DFT results

compound & space group & functional & elastic-constant Debye temperature T$_{D}$ [K] & experiment \\
\hline
monoclinic NaZn$_{2}$AlSe$_{3}$S & Cm, no. 8 & HSE06 & 259.3 & - \\
aluminium nitride & - & vdW-DF-cx & 919.3 & Debye temperature = 950 K (hexagonal, from elastic constants, from polycrystalline elastic constants) \\
rhombohedral Hg$_{3}$Mg$_{4}$Se$_{7}$ & R3, no. 146 & PBEsol & 181.3 & - \\
orthorhombic Nb$_{5}$Ru$_{6}$Pt & Immm, no. 71 & PBEsol & 365.9 & - \\
tetragonal AgNi$_{2}$Sn & P4/mmm, no. 123 & PBEsol & 294.0 & - \\
trigonal LiRhSe$_{2}$ & P$\bar{3}$m1, no. 164 & PBEsol & 303.3 & - \\
rhombohedral CsFeF$_{6}$ & R$\bar{3}$m, no. 166 & HISS & 155.3 & - \\
rhombohedral Zn$_{3}$InAlS$_{6}$ & R3, no. 146 & PBEsol & 314.8 & - \\